Simulation summary

| compound | symmetry | method | result |
|---|---|---|---|
| LiMg2Si | Fm-3m | r2SCAN | volume of the unit cell 285.0 Å³; number of atoms in the cell 16 |
| PbSb2O6-type CaSb2O6 | P-31m | r2SCAN | volume of the conventional unit cell (Z = 1) 120.4 Å³ |
| BaCdSbF | P4/nmm | PET-MAD-S 1.6 (machine-learned potential) | cell volume V 206.8 Å³; number of formula units Z 2 |
| PdIr | R-3m | PET-OMAD-S (machine-learned potential) | unit cell volume (hexagonal axes) 171.2 Å³; number of atoms in the cell 12 |
| Cd2Be4Se3Te3 | P3m1 | PBEsol | conventional cell volume 277.0 Å³; number of atoms in the cell 12 |
| NaCl-type HgTe | - | r2SCAN | unit-cell volume (8 atoms) 226.7 Å³ |
| BaRe2O8 | I4/m | r2SCAN | unit-cell volume (Z = 2) 511.3 Å³; volume per atom 23.24 Å³ |
| Al2AsSb | R3m | PBEsol | unit-cell volume (hexagonal axes) 312.5 Å³; number of formula units Z 3 |
| Sn3SSe5 | P3m1 | HSE06+D3(BJ) | unit cell volume 217.3 Å³; number of atoms in the cell 9 |
| TiCoPtAl | I-4m2 | r²SCAN-L | conventional cell volume (Z = 2) 109.5 Å³ |
| CrFeIr4Ge2 | R-3m | PET-OMat-S (machine-learned potential) | unit cell volume (hexagonal axes) 346.2 Å³; number of atoms in the cell 24 |
| LaCuW2O8 | P-1 | HSE06 | unit cell volume 328.8 Å³; number of formula units Z 2 |
| LaCoPt4 | P6/mmm | PBEsol | unit cell volume (12 atoms) 208.3 Å³ |
| CsBr | Cmcm | HSEsol | conventional cell volume (Z = 4) 335.1 Å³ |
| ErCu2Si2 | I4/mmm | r2SCAN | unit cell volume 152.8 Å³; number of formula units Z 2; volume per atom 15.28 Å³ |
| CaY2Ge4O12 | Cmme | HSE06 | cell volume (76 atoms) 1019 Å³; volume per atom 13.41 Å³ |